Computed values

Sn2S3Te (space group P-3m1) | DD-r2SCANH | calculated energy band gap: 1.29 eV
Al(OH)2I·2H2O (space group C2/c) | HSE06 | calculated energy band gap: 5.53 eV
SrCaCuAs2 (space group Cmc2_1) | HSE06 | calculated energy band gap: 0.00 eV
AlCo6P4 (space group P-6m2) | PBEsol+DMFT | calculated energy band gap: 0.00 eV
RhCu5 (space group Cmmm), (100) surface, 3.7 Å film | HSE06 | calculated energy band gap: 0.00 eV
KAg2HfF8 (space group P-1) | HSE06 | calculated energy band gap: 1.24 eV
ZrHfMo (space group I4mm), with the lattice vectors of ZrNbMo | r2SCAN+rVV10 | calculated energy band gap: 0.00 eV
BaTiSiO5 (space group C2/c) | HSE06 | calculated energy band gap: 4.13 eV
FrAgThS3 (space group Cmcm) | HSE06 | calculated energy band gap: 3.29 eV
CsIn4Br5 (space group I4/m), with the lattice vectors of CsIn4I5 | HISS+SOC | calculated energy band gap: 3.19 eV
C15H16N2S (space group P-1) | r2SCAN+rVV10 | calculated energy band gap: 3.28 eV
Ni4CoAl5 (space group P4/mmm) | LDA | calculated energy band gap: 0.00 eV
Sc0.375Y0.625VO4 (space group I4_1/amd), random-alloy phase | HSE06 | calculated energy band gap: 4.33 eV
Sc5NbGa6 (space group C2/m) | r²SCAN | calculated energy band gap: 0.00 eV
BaBi2S4 (space group Cmcm), on the lattice of SrBi2S4 | HSE06 | calculated energy band gap: 1.49 eV
BaNpTcO6 (space group P312) | HSE06 | calculated energy band gap: 2.39 eV